Computed values

| compound | symmetry | case | method | remark | result |
|---|---|---|---|---|---|
| SrNiO3 | P6_3mc | (11-20) biaxial strain, ε = -1.5% | PET-OMat-S (machine-learned potential) | - | energy relative to the unstrained cell 3.161 meV/atom; mean in-plane stress, positive in tension -2.779 GPa |
| Ti2MnIr2PdAl2 | P-4m2 | (001) biaxial strain, ε = +1.6% | GGA-PBEsol | doubtful | energy relative to the unstrained cell 4.622 meV/atom |
| Mo | - | (111) biaxial strain, ε = -2.25% | PET-MAD-S 1.6 (machine-learned potential) | - | energy relative to the unstrained cell 16.23 meV/atom; mean in-plane stress, positive in tension -7.117 GPa |
| Pd2CuGa | P4/mmm | (001) biaxial strain, ε = +1.6% | PET-OMat-S (machine-learned potential) | - | energy relative to the unstrained cell 2.925 meV/atom; mean in-plane stress, positive in tension 1.939 GPa |
| CuIn2AsSe2 | I-4m2 | (001) biaxial strain, ε = -3% | PBEsol+SOC | - | energy relative to the unstrained cell 10.24 meV/atom; mean in-plane stress, positive in tension -2.209 GPa |
| ordered AlP0.5Sb0.5 | R3m | biaxially strained by +2.4% in the (0001) plane, cell otherwise fixed | DFT-LDA | - | energy relative to the unstrained cell 13.15 meV/atom; mean in-plane stress, positive in tension 3.588 GPa |
| chalcopyrite ZnSnSb2 | - | uniaxial [110] strain of +2.4% | GGA-PBEsol | - | energy relative to the unstrained cell 3.472 meV/atom; uniaxial stress, positive in tension 1.476 GPa |
| TaNbCo2Si2 | P-4m2 | (001) biaxial strain, ε = +0.75% | r²SCAN | - | energy relative to the unstrained cell 2.084 meV/atom; mean in-plane stress, positive in tension 3.020 GPa |
| Mg2CdS2Te | Cmc2_1 | biaxially strained by +4.5% in the (001) plane, cell otherwise fixed | PET-OMAD-S+D3(BJ) (machine-learned potential) | - | energy relative to the unstrained cell 34.35 meV/atom; mean in-plane stress, positive in tension 4.412 GPa |
| tetragonal SrTiO3 | I4/mcm | -0.75% biaxial strain in the (110) plane | r²SCAN | - | energy relative to the unstrained cell 1.887 meV/atom; mean in-plane stress, positive in tension -3.020 GPa |
| LaNiSn2 | Cmcm | (001) biaxial strain, ε = -0.8% | PET-OMat-S (machine-learned potential) | - | energy relative to the unstrained cell 1.256 meV/atom; mean in-plane stress, positive in tension -1.061 GPa |
| WRu2Ni3Al4 | P4mm | +2% uniaxial strain along [110] | r²SCAN | doubtful | energy relative to the unstrained cell 3.803 meV/atom |
| In2GaAsSb2 | P3m1 | biaxially strained by +1.5% in the (0001) plane, cell otherwise fixed | SG4 | - | energy relative to the unstrained cell 4.619 meV/atom; mean in-plane stress, positive in tension 1.635 GPa |
| zinc-blende GaSb | F-43m | -1.5% biaxial strain in the (110) plane | r2SCAN+D4 | - | energy relative to the unstrained cell 4.953 meV/atom; mean in-plane stress, positive in tension -1.889 GPa |
| TaPt | Pmma | +2% [001] uniaxial strain, lateral dimensions fixed | EAM (force field) | doubtful: it relaxed to a cell whose proportions differ from the given one's by over 8% | energy relative to the unstrained cell 4.693 meV/atom; uniaxial stress, positive in tension 4.368 GPa |
| TiPtS2Se2 | P-3m1 | (11-20) biaxial strain, ε = -1.5% | rVV10 | - | energy relative to the unstrained cell 2.752 meV/atom; mean in-plane stress, positive in tension -1.435 GPa |
| ThFe2Si2 | I4/mmm | -3.6% [100] uniaxial strain, lateral dimensions fixed | PET-OMat-S (machine-learned potential) | - | energy relative to the unstrained cell 18.07 meV/atom; uniaxial stress, positive in tension -10.38 GPa |
| ReSTe | F-43m | -1.5% uniaxial strain along [110] | PET-OMAD-S (machine-learned potential) | - | energy relative to the unstrained cell 1.457 meV/atom; uniaxial stress, positive in tension -1.567 GPa |
| Ga3P2As | P3m1 | (0001) biaxial strain, ε = +1.5% | MACE-MPA-0+D3(BJ) (machine-learned potential) | - | energy relative to the unstrained cell 4.967 meV/atom; mean in-plane stress, positive in tension 2.466 GPa |
| Cd4HgSe2Te3 | R3m | +2.4% uniaxial strain along [11-20] | Stillinger-Weber (force field) | - | energy relative to the unstrained cell 3.241 meV/atom; uniaxial stress, positive in tension 1.377 GPa |
| HfCuSn | P63mc | +1% uniaxial strain along [1-100] | MACE-MPA-0 (machine-learned potential) | - | energy relative to the unstrained cell 0.912 meV/atom; uniaxial stress, positive in tension 1.551 GPa |
| MgO | P3m1 | +3.6% shear strain between [1-100] and [11-20] | PET-OMat-S (machine-learned potential) | - | energy relative to the unstrained cell 2.509 meV/atom; shear stress 1.806 GPa |
| ordered InP0.5As0.5 | P3m1 | (0001) biaxial strain, ε = +1.2% | GGA-PBEsol | - | energy relative to the unstrained cell 3.013 meV/atom; mean in-plane stress, positive in tension 1.470 GPa |
| Li3YSc2S3Te3 | P31m | (10-10) biaxial strain, ε = +0.8% | r²SCAN | - | energy relative to the unstrained cell 0.842 meV/atom; mean in-plane stress, positive in tension 0.675 GPa |